Calculations on CaSbF₅ (P2₁/c) with DFT (r2SCAN) yield a modulus of rigidity of 15.2 GPa, a Young's modulus of elasticity of 39.1 GPa, a transverse contraction ratio of 0.28, a density of 4.20 g/cc, a bulk modulus B of 10.3 GPa and an elastic anisotropy index Aᵁ of 26.
With DFT (r2SCAN), we obtain for In₂FeY₆ (P-62m) a modulus of rigidity of 29.1 GPa, a Young's modulus of elasticity of 74.0 GPa, a transverse contraction ratio of 0.27, a density of 5.38 g/cc, a bulk modulus B of 54.2 GPa and an elastic anisotropy index Aᵁ of 0.33.
With DFT (r2SCAN), we obtain for Ta3VO8 (Cm) a modulus of rigidity of 60 GPa and a Young's modulus of elasticity of 159 GPa.
With DFT (r2SCAN), we obtain for TlNa₃O₂ (Pnma) a modulus of rigidity of 28.0 GPa, a Young's modulus of elasticity of 68.8 GPa, a transverse contraction ratio of 0.23, a density of 4.97 g/cc, a bulk modulus B of 42.3 GPa and an elastic anisotropy index Aᵁ of 0.04.
Calculations on Th2Zn17 (R-3m) with DFT (r2SCAN) yield a modulus of rigidity of 67.4 GPa, a Young's modulus of elasticity of 166 GPa, a transverse contraction ratio of 0.23, a density of 8.63 g/cc, a bulk modulus B of 102 GPa and an elastic anisotropy index Aᵁ of 0.01.
With DFT (r2SCAN), we obtain for PtMg₂Si (P6₃/mmc) a modulus of rigidity of 68 GPa and a Young's modulus of elasticity of 169 GPa.
Calculations on CoY₂Sb (P2₁/m) with DFT (r2SCAN) yield a modulus of rigidity of 41.1 GPa, a Young's modulus of elasticity of 104 GPa, a transverse contraction ratio of 0.26, a density of 6.11 g/cc, a bulk modulus B of 72.0 GPa and an elastic anisotropy index Aᵁ of 0.37.
Calculations on Mo₃V₃Ti (P-1) with DFT (r2SCAN) yield a modulus of rigidity of 61.6 GPa, a Young's modulus of elasticity of 167 GPa, a transverse contraction ratio of 0.36, a density of 7.88 g/cc, a bulk modulus B of 192 GPa and an elastic anisotropy index Aᵁ of 0.69.
Calculations on TiMnBa₂O₆ (Fm-3m) with r2SCAN+U yield a modulus of rigidity of 119 GPa, a Young's modulus of elasticity of 291 GPa, a transverse contraction ratio of 0.22, a density of 6.38 g/cc, a bulk modulus B of 176 GPa and an elastic anisotropy index Aᵁ of 0.17.
Calculations on C₁₆H₁₈Cu₃N₂O₁₈P₄ (P-1) with r2SCAN+rVV10 yield a modulus of rigidity of 14.8 GPa, a Young's modulus of elasticity of 38.1 GPa, a transverse contraction ratio of 0.29, a density of 2.36 g/cc, a bulk modulus B of 21.5 GPa and an elastic anisotropy index Aᵁ of 7.0.
With r2SCAN+rVV10, we obtain for Pd₅Mg₄Sb₄ (R3m) a modulus of rigidity of 34 GPa and a Young's modulus of elasticity of 92 GPa.
Calculations on YCo4B4 (P42/nmc) with DFT (r2SCAN) yield a modulus of rigidity of 117 GPa, a Young's modulus of elasticity of 302 GPa, a transverse contraction ratio of 0.29, a density of 7.07 g/cc, a bulk modulus B of 235 GPa and an elastic anisotropy index Aᵁ of 0.64.